First-principles data

Compound & Space group & System & Theory & Result \\
\hline
InIrPdZn & Pmmm & Mössbauer signal from 193Ir nuclei & r2SCAN & Ir Mössbauer shift δ (w.r.t. Ir metal) -1.55 mm/s \\
CuIrMg$_{2}$ & P4/mmm & Mössbauer signal from 193Ir nuclei & r2SCAN & Ir Mössbauer shift δ (w.r.t. Ir metal) 0.01 mm/s \\
YZrIr & Pnma & 193Ir Mössbauer spectrum & r2SCAN & Ir Mössbauer shift δ (w.r.t. Ir metal) 2.39 mm/s \\
CoIrS$_{4}$ & P2$_{1}$/c & Mössbauer signal from 193Ir nuclei & r2SCAN & Ir Mössbauer shift δ (w.r.t. Ir metal) -0.73 mm/s \\
AlIrO$_{6}$Pd & P$\bar{3}$1c & Mössbauer signal from 193Ir nuclei & r2SCAN & Ir Mössbauer shift δ (w.r.t. Ir metal) 0.27 mm/s \\
irarsite (AsIrS) & P2$_{1}$3 & Mössbauer signal from 193Ir nuclei & r2SCAN & Ir Mössbauer shift δ (w.r.t. Ir metal) -0.41 mm/s \\
IrNSbSr$_{2}$ & P4/mmm & Mössbauer signal from 193Ir nuclei & r2SCAN+rVV10 & Ir Mössbauer shift δ (w.r.t. Ir metal) 1.98 mm/s \\
CaIrSi$_{2}$Zn & I$\bar{4}$m2 & Mössbauer signal from 193Ir nuclei & r2SCAN & Ir Mössbauer shift δ (w.r.t. Ir metal) 0.16 mm/s \\
IrSn$_{8}$Sr$_{4}$ & Pmm2 & Mössbauer signal from 193Ir nuclei & r2SCAN & Ir Mössbauer shift δ (w.r.t. Ir metal) -0.43 mm/s \\
IrPt$_{8}$V$_{2}$ & C2/m & Mössbauer signal from 193Ir nuclei & r2SCAN & Ir Mössbauer shift δ (w.r.t. Ir metal) -0.82 mm/s \\
AgIrF5 & C2/c & 193Ir Mössbauer spectrum & r2SCAN & Ir Mössbauer shift δ (w.r.t. Ir metal) -1.95 mm/s \\
IrNb$_{2}$Ta & Ama2 & Mössbauer signal from 193Ir nuclei & r2SCAN & Ir Mössbauer shift δ (w.r.t. Ir metal) 1.56 mm/s \\
La3Rh2IrSn3 & P-62m & 193Ir Mössbauer spectrum & r2SCAN & Ir Mössbauer shift δ (w.r.t. Ir metal) -0.04 mm/s \\
MgIrPdZn & Pmmm & 193Ir Mössbauer spectrum & r2SCAN & Ir Mössbauer shift δ (w.r.t. Ir metal) -0.86 mm/s \\
GaIrLa$_{2}$Ni & P4/nmm & Mössbauer signal from 193Ir nuclei & r2SCAN & Ir Mössbauer shift δ (w.r.t. Ir metal) 3.52 mm/s \\
IrNi$_{2}$Sc$_{4}$ & R$\bar{3}$m & Mössbauer signal from 193Ir nuclei & r2SCAN & Ir Mössbauer shift δ (w.r.t. Ir metal) 2.00 mm/s \\
Na4IrO4 & I4/m & 193Ir Mössbauer spectrum & r2SCAN & Ir Mössbauer shift δ (w.r.t. Ir metal) 1.80 mm/s \\
Ir$_{3}$NiY$_{2}$ & R$\bar{3}$m & Mössbauer signal from 193Ir nuclei & r2SCAN & Ir Mössbauer shift δ (w.r.t. Ir metal) 1.20 mm/s \\
La8CoIrPt2 & P2/m & 193Ir Mössbauer spectrum & r2SCAN & Ir Mössbauer shift δ (w.r.t. Ir metal) 3.46 mm/s \\
BaIr$_{2}$N$_{2}$Sr & P$\bar{4}$m2 & Mössbauer signal from 193Ir nuclei & r2SCAN & Ir Mössbauer shift δ (w.r.t. Ir metal) 1.87 mm/s \\
Ir$_{4}$Mg$_{3}$Zr & P4/mmm & Mössbauer signal from 193Ir nuclei & r2SCAN & Ir Mössbauer shift δ (w.r.t. Ir metal) 0.18 mm/s \\
Ga$_{3}$Hf$_{4}$Ir & Pmm2 & Mössbauer signal from 193Ir nuclei & r2SCAN & Ir Mössbauer shift δ (w.r.t. Ir metal) 2.23 mm/s \\
IrPt$_{7}$ & Fm$\bar{3}$m & Mössbauer signal from 193Ir nuclei & r2SCAN & Ir Mössbauer shift δ (w.r.t. Ir metal) -0.68 mm/s; electric quadrupole splitting at the iridium nucleus 0.00 mm/s \\
B$_{2}$IrMo$_{2}$ & Pnnm & Mössbauer signal from 193Ir nuclei & r2SCAN & Ir Mössbauer shift δ (w.r.t. Ir metal) 0.40 mm/s \\